First-principles data

r²SCAN, from the optical spectrum predicts that CaCu3Zn2 in Amm2, orthorhombic has a plasma energy of the free electrons of 7.02 eV. r²SCAN+rVV10, from the optical spectrum gives Y4CI5 in C2/m, monoclinic (wavelength: 633, thickness: 10) a plasma energy of the free electrons of 1.66 eV. r²SCAN, from the optical spectrum gives BaCuGa3 in I4mm a plasma energy of the free electrons of 5.55 eV. r²SCAN, from the optical spectrum gives Ba6PdPt in R-3, rhombohedral a plasma energy of the free electrons of 2.06 eV.